formula; space group; functional; result
orthorhombic Ta-Mo-Co compound Ta2Mo3Co3; Amm2, no. 38; PET-OMAD-S (machine-learned potential); "cell volume 224.6 Å³; number of atoms in the cell 16"
kesterite Cu2ZnGeS4; -; r2SCANh; cell volume (Z = 2) 296.5 Å³
AgInGeS4; I-4; r2SCAN+rVV10; cell volume (14 atoms) 338.4 Å³
tetragonal iron gallium carbide (Fe6Ga2C); P4/mmm, no. 123; PBEsol; "cell volume 97.25 Å³; number of atoms in the cell 9"
MgSeO4; I-4; LDA; cell volume (Z = 2) 210.8 Å³
triclinic CsAg2(SeO3)2; P-1, no. 2; r²SCAN; "cell volume 210.1 Å³; number of formula units Z 1; volume per atom 19.10 Å³"
orthorhombic Mo-Pt compound MoPt; Pmma, no. 51; PBEsol; "cell volume 59.50 Å³; number of atoms in the cell 4"
hexagonal scandium niobium boride (ScNb3B8); P6/mmm, no. 191; r²SCAN; cell volume (Z = 1) 112.6 Å³
Hf2CrN3; Immm; r²SCAN; cell volume (12 atoms) 131.1 Å³
orthorhombic titanium silicide (Ti3Si); Cmcm, no. 63; r²SCAN; "cell volume 247.2 Å³; number of atoms in the cell 16"
monoclinic ordered Cs1.5K0.5AgSb; Pm, no. 6; HSE06; cell volume (8 atoms) 330.1 Å³
orthorhombic molybdenum rhenium cobalt phosphide (MoReCo2P2); Pmn21, no. 31; PET-OMat-S (machine-learned potential); "cell volume 144.4 Å³; number of atoms in the cell 12"
hexagonal potassium gold phosphide (K5AuP2); P63/mmc, no. 194; PET-OMAD-S (machine-learned potential); "cell volume 506.2 Å³; number of formula units Z 2"
trigonal sodium mercury chloride (Na2HgCl3); P-3m1, no. 164; PET-OMAD-S (machine-learned potential); cell volume (Z = 1) 141.8 Å³
tetragonal ordered ZnS0.2Se0.8; I-4m2, no. 119; Stillinger-Weber (force field); cell volume (20 atoms) 444.7 Å³
Y2FeSi2; C2/m; r²SCAN; "cell volume (Z = 4) 389.4 Å³; volume per atom 19.47 Å³"